{"formula": "ScAg2", "sg": "I4/mmm, No. 139", "expt.": "a = 3.519, c = 8.992 Å (MoSi2 type)", "xc": "HSEsol", "length of lattice vector a [angstrom]": 3.502, "c lattice constant [angstrom]": 8.865}
{"formula": "NbMoS2Se2", "sg": "P-6m2, No. 187", "xc": "GFN1-xTB (tight binding)", "remark": "doubtful: it relaxed to a cell whose proportions differ from the given one's by over 8%", "average DOS within approximately ±0.2 eV of the Fermi level [states/eV per atom]": 0.860}
{"formula": "Sc6IrZn5", "sg": "Cmmm, No. 65", "xc": "r2SCAN meta-GGA", "ρλ along the worst axis [×10⁻¹⁶ Ω m²]": 20.6}
{"formula": "ScSbSe3", "sg": "P21/m, No. 11", "xc": "r2SCAN+rVV10 and r2SCAN", "hole Fröhlich coupling constant": 0.933, "binding energy of the hole polaron [meV]": 25, "hole polaron effective mass [m0]": 0.71, "average energy of the polar longitudinal-optic modes [meV]": 27}
{"formula": "Cs2MgI4", "sg": "I4/mmm, No. 139", "case": "(100) slab, thickness t = 5.8 Å", "xc": "HSE03", "surface electron affinity χ [eV]": 2.1}
{"formula": "ScIr2Si2", "sg": "I4/mmm, No. 139", "xc": "r2SCAN meta-GGA", "Sc 3d projected DOS at the Fermi level (states/eV per Sc atom)": 0.73, "Ir 5d projected DOS at the Fermi level (states/eV per Ir atom)": 0.29, "Si 3p projected DOS at the Fermi level (states/eV per Si atom)": 0.18}
{"formula": "LaTiO3Br", "sg": "C2/m, No. 12", "xc": "r2SCAN meta-GGA", "DOS effective mass md* of the conduction band [m0]": 12, "conduction-band effective DOS at 300 K [cm⁻³]": 1.1e+21, "energy of the next conduction band above the lowest one [eV]": 0.19, "hole effective mass mh* [m0]": 2.3, "density of states effective mass of holes [m0]": 5.6, "valence band effective density of states Nv at 300 K [cm⁻³]": 3.4e+20}
{"formula": "Tl2CrNp2S6", "sg": "C2/m, No. 12", "xc": "r2SCAN+rVV10", "EFG tensor eigenvalue Vzz for Tl [×10²¹ V/m²]": -8.77, "EFG tensor eigenvalue Vzz for Cr [×10²¹ V/m²]": -1.01, "Cr quadrupolar coupling constant CQ (absolute value) [MHz]": 3.66, "maximum chromium nuclear quadrupole resonance (NQR) frequency [MHz]": 1.83}
{"formula": "Ti8C2N3", "sg": "C2/m, No. 12", "case": "(110) slab, thickness t = 10.2 Å", "xc": "r2SCAN meta-GGA", "average DOS within approximately ±0.2 eV of the Fermi level [states/eV per atom]": 0.754}
{"formula": "V2Pd8Al", "sg": "C2/m, No. 12", "xc": "r2SCAN meta-GGA", "mean atoms-in-molecules (AIM) basin volume for V [Å^3]": 10.2, "mean atoms-in-molecules (AIM) basin volume for Pd [Å^3]": 16.6, "mean atoms-in-molecules (AIM) basin volume for Al [Å^3]": 7.3}
{"formula": "CuAlOTe", "sg": "P4/nmm", "xc": "r2SCAN+rVV10", "heat of formation [eV per atom]": -1.1}
{"formula": "La3AuSnS7", "sg": "P63", "case": "holes", "xc": "r2SCAN + SOC", "900 K Seebeck coefficient when doped to 1e+18 carriers per cubic centimeter [μV/K]": 730, "900 K Seebeck coefficient when doped to 1e+19 carriers per cubic centimeter [μV/K]": 532, "900 K Seebeck coefficient when doped to 1e+20 carriers per cubic centimeter [μV/K]": 336, "900 K Seebeck coefficient when doped to 1e+21 carriers per cubic centimeter [μV/K]": 153}
{"formula": "ZB indium phosphide", "case": "Ga substitutional on P", "xc": "HSE06 hybrid DFT", "remark": "another spin is within 0.1 eV", "defect magnetic moment μ in the q = 0 state [Bohr magnetons]": 2}
{"formula": "ordered CdSe0.75S0.25", "sg": "Pmn21, No. 31", "case": "S self-interstitial, under the most favorable growth conditions for the defect", "xc": "r2SCAN+rVV10 with HSE06 band edges", "ΔHf (EF = E_VBM + Eg/2) [eV]": 1.43}
{"formula": "ordered LaHf0.5Zr0.5Pt", "sg": "Ibam, No. 72", "case": "(001) slab, thickness t = 7.0 Å", "xc": "r2SCAN+SOC", "remark": "doubtful: it includes the strain energy of another functional's geometry", "surface energy γ [J/m2]": 1.4}
{"formula": "CsPbF3 (cesium lead fluoride)", "sg": "R3c, No. 161", "case": "electron carriers", "xc": "r2SCAN + SOC", "(S²σ/τ)_max at T = 300 K [×10¹⁰ W/(m K² s)]": 3.3, "(S²σ/τ)_max at T = 600 K [×10¹⁰ W/(m K² s)]": 8.1, "(S²σ/τ)_max at T = 900 K [×10¹⁰ W/(m K² s)]": 14}